Simulation summary

Q: What does derived from r2SCAN and from the RPA on formation and cohesion (on r2SCAN's orbitals) give for Au3InLi [#8]?
A: The abs(ΔEf(RPA) − ΔEf(DFT)) is 0.032 eV per atom.

Task: estimate the derived from r2SCAN and from the RPA on formation and cohesion (on r2SCAN's orbitals) result for NZr2 [#136].
Answer: abs(ΔEf(RPA) − ΔEf(DFT)) 0.08 eV per atom